Calculated properties

crystal & space group & system & functional & remark & result \\
\hline
Y$_2$Au$_3$Al$_5$ & Ibam, orthorhombic & - & r2SCAN & - & permittivity at 633 nm (ε1) 0.39; permittivity at 633 nm (ε2) 15 \\
Ir$_3$Ta on an amorphous SiO$_2$ substrate & - & - & r2SCAN & a learned potential made the glass & effective work function 4.742 eV; work function of the parted electrode 4.728 eV; unrelaxed work of separation 1.235 J/m² \\
CoNi$_3$Pd$_2$ & P3m1, trigonal & with the lattice vectors of CoNi$_3$Cu$_2$ & PBEsol & - & lowest optical phonon at the zone centre (negative if imaginary) 71.13 cm⁻¹ \\
Hf$_2$TiAuC & P4/mmm, tetragonal & - & r2SCAN & metallic, and in good metals electrons carry most of the heat & bulk over shear modulus 1.52; longitudinal sound speed 5.18 km/s; transverse sound speed 3.07 km/s; mean sound speed 3.40 km/s; Debye temperature 398 K; minimum lattice thermal conductivity 0.97 W/(m K) \\
Co$_3$Pa(BO$_3$)$_4$ & C2, monoclinic & - & r2SCAN+U & - & energy of formation -2.35 eV/atom \\
Fm-3m Al(100) on I4/mmm Ba2SnO4(001), fit 2 & - & - & r2SCAN+rVV10 & - & shortest distance across 1.88 Å; interface dipole 4.04 eV \\
CsCuSe & Cmcm & -1.2% uniaxial strain along [100] & optPBE-vdW & - & lowest optical phonon at the zone centre (negative if imaginary) 22.04 cm⁻¹ \\
U$_3$Pt$_4$ & R$\bar{3}$, rhombohedral & - & r2SCAN & - & states at Fermi level with spin-orbit coupling 1.41 per eV per atom \\
HfFe6Sn6 & P6/mmm & - & r2SCAN & - & largest atomic moment 2.70 μB; magnetisation 0.00 T; size of the spin polarisation at Fermi level 0.00 %; lead of parallel spins over the best other order -10 meV per magnetic atom \\
InSb$_2$Te & P4/mmm, tetragonal & - & r2SCAN+rVV10 & - & nearest neighbours (In–Sb) 3.05 Å; nearest neighbours (Sb–Te) 3.05 Å \\
GaCrGeO$_6$ & P4$_2$nm, tetragonal & - & r2SCAN+U & - & mean phonon frequency 413 cm-1; Debye temperature of the mean phonon frequency 792 K; widest phonon gap 0 cm-1; zero point energy 76.7 meV/atom; isochoric specific heat at 298 K 0.552 J/(g K) \\
MgZrO3 & R3c & electrons & HSE06 + SOC & - & Seebeck coefficient at 600 K (doping 1e+18 per cm³) -825 μV/K; Seebeck coefficient at 600 K (doping 1e+19 per cm³) -626 μV/K; Seebeck coefficient at 600 K (doping 1e+20 per cm³) -428 μV/K; Seebeck coefficient at 600 K (doping 1e+21 per cm³) -232 μV/K \\
TaC(100) (Fm$\bar{3}$m)/PbTiO$_3$(100) (P4mm) & - & - & r2SCAN+rVV10 & - & shortest distance across 2.07 Å; interface dipole 0.09 eV \\
Y4Sb3 & I-43d & - & r2SCAN+rVV10 & - & log moment slope with log volume 1.89; hydrostatic bulk modulus 69.0 GPa \\
Mn$_2$GaN & C2/m, monoclinic & - & r2SCAN & - & quadrupole coupling size (Ga) 46.8 MHz; highest NQR line (Ga) 23.5 MHz; field gradient Vzz (N) -0.56 ×10²¹ V/m²; field gradient's asymmetry (N) 0.90; quadrupole coupling size (N) 0.279 MHz; highest NQR line (N) 0.272 MHz \\
Pt$_2$Te$_3$ & R$\bar{3}$c, rhombohedral & - & r2SCAN+rVV10 & - & nearest neighbours (Pt–Te) 2.70 Å \\
Nb$_5$Ge$_4$ (111) surface & Pnma, orthorhombic & - & PBEsol & - & work function 4.39 eV \\
NaLiTlCl3 & P21/m & - & r2SCAN+rVV10 & - & mean Bader charge (Na) 0.88 e; mean Bader charge (Li) 0.89 e; mean Bader charge (Tl) 0.75 e; mean Bader charge (Cl) -0.84 e \\
SiC & P3m1 & -1.5% uniaxial strain along [11-20] & non-SCC DFTB (tight binding) & - & lowest optical phonon at the zone centre (negative if imaginary) 174.1 cm⁻¹ \\
LiHgAsO$_4$ & C2, monoclinic & - & r2SCAN & - & density 5.60 g/cm³; cohesive energy 3.67 eV/atom \\
ScMgIrCu & F$\bar{4}$3m, cubic & - & r2SCAN & - & unscreened plasma energy of free electrons 5.50 eV; lowest plasmon 13.24 eV; plasmonic quality −ε1/ε2 at 633 nm 0.82; sunlight absorbed by an opaque piece 36 %; daylight through a 10 nm film 40 %; mean interband ε2 from 800 to 2500 nm 34 \\
Mg$_2$GaNbN$_4$ & Pmn2$_1$, orthorhombic & - & r2SCAN & - & volume 12.6 Å³/atom \\
Cs$_3$ZnCl$_5$ & I4/mcm, tetragonal & conduction electrons & HSE06 + SOC & - & highest power factor over relaxation time (300 K) 2.7 ×10¹⁰ W/(m K² s); highest power factor over relaxation time (600 K) 7.2 ×10¹⁰ W/(m K² s); highest power factor over relaxation time (900 K) 13 ×10¹⁰ W/(m K² s) \\
Ag4AuGa3 & I4/mmm & - & r2SCAN & - & width of hyperbolic range 0.00 eV; mean interband ε2 from 800 to 2500 nm 44 \\
Nb6AlSb & Pm-3 & - & r2SCAN & - & mean Bader charge (Nb) 0.21 e; mean Bader charge (Al) -0.01 e; mean Bader charge (Sb) -1.23 e \\
Ag$_2$NiF$_5$ & Pbam, orthorhombic & - & HSE06 & - & sizes of the largest moments within atomic spheres (Ni) 1.77 μB; sizes of the largest moments within atomic spheres (Ag) 0.33 μB; sizes of the largest moments within atomic spheres (F) 0.20 μB \\
a-Sn$_{21.6}$Zn$_{17.6}$O$_{60.8}$ & - & - & r2SCAN+rVV10 & a learned potential made the glass; this method failed its lab check; its conductivities tend to be low & Allen-Feldman thermal conductivity at 300 K 0.821 W/(m K); thermal diffusivity at 300 K 0.315 mm²/s \\
Lu$_3$Co$_{11}$B$_4$ & P6/mmm, hexagonal & - & r2SCAN+DMFT at 600 K with a fixed double counting & - & magnetic ions' share of the states at the poorer edge of the gap by DMFT, taken as 0 if there is no gap or a wide band sets it 0.00 %; mean lasting moment of the Co atoms by DMFT 0.30 μB \\
Rh$_2$TeO$_6$ & P$\bar{3}$1m, trigonal & - & HSE06 & - & calculated band gap 2.96 eV \\
K$_3$LiCe$_3$S$_8$ & R$\bar{3}$m, rhombohedral & - & r2SCAN+rVV10 & - & band centre from the valence band top (filled shells, S 3p) -1.46 eV \\
UNI & P4/nmm, tetragonal & - & r2SCAN+rVV10 & - & exfoliation energy 18.5 meV/Å²; exfoliation energy 47 meV/atom; layer states at Fermi level 0.49 per eV per atom; layer work function 4.45 eV \\
CuNbSe$_3$ & C2/m, monoclinic & - & MACE-MPA-0 (machine-learned potential) & - & volume 23.5 Å³/atom \\